r2SCAN+U predicts that Li9Cr2F15 (space group P-3) (remark: the magnetic order is undecided) has a total magnetic moment of 6.00 μB/formula unit.